First-principles data

1. CuPtO2 (Pmna), evaluated at temperature T = 600 K: DFT (r2SCAN) median mean free path of heat-carrying phonons 78 nm, median speed of heat-carrying phonons 2.5 km s⁻¹, median relaxation time of heat-carrying phonons 29 ps
2. InSbSe4 (P2/m), evaluated at temperature T = 300 K: r2SCAN+rVV10 median mean free path of heat-carrying phonons 26 nm, median speed of heat-carrying phonons 2.1 km s⁻¹, median relaxation time of heat-carrying phonons 11 ps
3. ThSi2-type YSi2 (I41/amd), at 300 K: DFT (r2SCAN) median mean free path of heat-carrying phonons 8.1 nm, median speed of heat-carrying phonons 2.9 km s⁻¹, median relaxation time of heat-carrying phonons 2.5 ps
4. Na2Cu2TeO6 (C2/m), at 600 K: DFT (r2SCAN) median mean free path of heat-carrying phonons 13 nm, median speed of heat-carrying phonons 3.0 km s⁻¹, median relaxation time of heat-carrying phonons 3.2 ps
5. pyrite-type GeN2, evaluated at temperature T = 600 K: DFT (r2SCAN) median mean free path of heat-carrying phonons 100 nm, median speed of heat-carrying phonons 6.1 km s⁻¹, median relaxation time of heat-carrying phonons 17 ps
6. WSeS (P-3m1), evaluated at temperature T = 300 K: r2SCAN+rVV10 median mean free path of heat-carrying phonons 290 nm, median speed of heat-carrying phonons 2.7 km s⁻¹, median relaxation time of heat-carrying phonons 68 ps
7. rock-salt NaF (Fm-3m), at 300 K: DFT (r2SCAN) median mean free path of heat-carrying phonons 16 nm, median speed of heat-carrying phonons 3.2 km s⁻¹, median relaxation time of heat-carrying phonons 4.5 ps
8. MgPdO3 (R3c), evaluated at temperature T = 300 K: DFT (r2SCAN) median mean free path of heat-carrying phonons 110 nm, median speed of heat-carrying phonons 3.8 km s⁻¹, median relaxation time of heat-carrying phonons 25 ps
9. Ti3SnO8 (P2), evaluated at temperature T = 600 K: DFT (r2SCAN) median mean free path of heat-carrying phonons 16 nm, median speed of heat-carrying phonons 3.8 km s⁻¹, median relaxation time of heat-carrying phonons 3.4 ps
10. BaSr2CaSe4 (P2/m), evaluated at temperature T = 300 K: r2SCAN+rVV10 median mean free path of heat-carrying phonons 31 nm, median speed of heat-carrying phonons 2.1 km s⁻¹, median relaxation time of heat-carrying phonons 15 ps
11. Sc2CF2 (P-3m1), evaluated at temperature T = 600 K: r2SCAN+rVV10 median mean free path of heat-carrying phonons 5.7 nm, median speed of heat-carrying phonons 4.6 km s⁻¹, median relaxation time of heat-carrying phonons 1.1 ps
12. BiAuO3 (Pnma), evaluated at temperature T = 300 K: r2SCAN+rVV10 median mean free path of heat-carrying phonons 33 nm, median speed of heat-carrying phonons 1.9 km s⁻¹, median relaxation time of heat-carrying phonons 16 ps